DFT results

film of cubic ZnS(110) on rhombohedral LaAlO₃(112̄0), coincidence cell 2 by r2SCAN+rVV10 with HSE06 band edges -> valence band offset (ZnS relative to LaAlO₃) 1.94 eV, conduction band offset (ZnS relative to LaAlO₃) 0.100 eV
Pmn21 Cu2HgSiS4(110) on Pmc21 AlGaN2(010) [wurtzite (10-10)] by r2SCAN+rVV10 with HSE06 band edges -> valence band offset (Cu₂HgSiS₄ relative to AlGaN₂) 1.65 eV, conduction band offset (Cu₂HgSiS₄ relative to AlGaN₂) -1.10 eV
film of orthorhombic PtO₂(110) on zinc-blende ZnTe(100), coincidence cell 2 by r2SCAN+rVV10 with HSE06 band edges -> valence band offset (PtO₂ relative to ZnTe) -0.230 eV, conduction band offset (PtO₂ relative to ZnTe) -0.150 eV
film of trigonal Sm₂O₂S(0001) on orthorhombic BaTiO₃(100) by r2SCAN+rVV10 with HSE06 band edges (remark: 4f levels left out) -> valence band offset (Sm₂O₂S relative to BaTiO₃) 1.03 eV, conduction band offset (Sm₂O₂S relative to BaTiO₃) 1.44 eV
film of orthorhombic Na₂S₅(011) on tetragonal Si₃Ge(110) [diamond structure (100)] by r2SCAN+rVV10 with HSE06 band edges -> valence band offset (Na₂S₅ relative to Si₃Ge) -1.08 eV, conduction band offset (Na₂S₅ relative to Si₃Ge) 0.87 eV
film of tetragonal InGaAs₂(100) [zincblende (110)] on tetragonal Ba₂PbO₄(001) by r2SCAN+rVV10 with HSE06 band edges -> valence band offset (InGaAs₂ relative to Ba₂PbO₄) 2.08 eV, conduction band offset (InGaAs₂ relative to Ba₂PbO₄) 0.227 eV
I-42d AgInTe2(001) on P212121 KAs(001) by r2SCAN+rVV10 with HSE06 band edges -> valence band offset (AgInTe₂ relative to KAs) -0.53 eV, conduction band offset (AgInTe₂ relative to KAs) -1.08 eV
Fm-3m NaCl(100) on F-43m CuBr(110), fit 2 by r2SCAN+rVV10 with HSE06 band edges -> valence band offset (NaCl relative to CuBr) -2.54 eV, conduction band offset (NaCl relative to CuBr) 1.96 eV
film of scheelite CaWO₄(001) on tetragonal Cu₂ZnGeS₄(001) by r2SCAN+rVV10 with HSE06 band edges -> valence band offset (CaWO₄ relative to Cu₂ZnGeS₄) -3.67 eV, conduction band offset (CaWO₄ relative to Cu₂ZnGeS₄) 0.253 eV
C2/c Ta2O5(110) on Pnma MoO3(100) by r2SCAN+rVV10 with HSE06 band edges -> valence band offset (Ta₂O₅ relative to MoO₃) 2.30 eV, conduction band offset (Ta₂O₅ relative to MoO₃) 3.78 eV
film of rhombohedral SbI₃(0001) on rhombohedral Ge₄As₂Te₇(0001) by r2SCAN+rVV10 with HSE06 band edges -> valence band offset (SbI₃ relative to Ge₄As₂Te₇) -1.72 eV, conduction band offset (SbI₃ relative to Ge₄As₂Te₇) 0.301 eV
film of orthorhombic GeS(100) on trigonal HfSe₂(0001) by r2SCAN+rVV10 with HSE06 band edges -> valence band offset (GeS relative to HfSe₂) 0.61 eV, conduction band offset (GeS relative to HfSe₂) 1.30 eV
film of tetragonal CdSiAs₂(110) on tetragonal MgSiAs₂(110) by r2SCAN+rVV10 (remark: not checked against measurements) -> valence band offset (CdSiAs₂ relative to MgSiAs₂) 0.37 eV, conduction band offset (CdSiAs₂ relative to MgSiAs₂) 0.04 eV
film of hexagonal WS₂(0001) on rhombohedral Al₂O₃(0001), coincidence cell 2 by r2SCAN+rVV10 with HSE06 band edges -> valence band offset (WS₂ relative to Al₂O₃) 1.68 eV, conduction band offset (WS₂ relative to Al₂O₃) -5.01 eV
film of trigonal AlPO₄(0001) on rhombohedral Al₂O₃(0001) by r2SCAN+rVV10 with HSE06 band edges -> valence band offset (AlPO₄ relative to Al₂O₃) -0.932 eV, conduction band offset (AlPO₄ relative to Al₂O₃) -1.29 eV
F-43m CuI(100) on F-43m InP(100), fit 2 by DFT-HSE06 (remark: not checked against measurements) -> valence band offset (CuI relative to InP) 0.88 eV, conduction band offset (CuI relative to InP) 2.04 eV